Compound, Space group, System, Functional, Result
MoPt2, "Immm, no. 71", -0.5% [100] uniaxial strain, MEAM (force field), lowest ω_opt(Γ) (< 0 if imaginary) 84.73 cm^-1
Ge2MgO7Sr2, "P-421m, no. 113", XPS Sr 3d5/2 signal, HSE06, binding energy relative to the valence band maximum 129.29 eV
B4TiW2 (111) surface, "Pmma, no. 51", -, r²SCAN, workfunction 4.56 eV
AgF11NaZr2, "P-1, no. 2", -, r2SCAN and HSE06, ε_inf 2.26; lattice contribution to the static dielectric constant 5.68; refraction index 1.50; optical birefringence 0.074; below-gap reflectance 0.041; electronic polarisability 15.9 Å³ per formula unit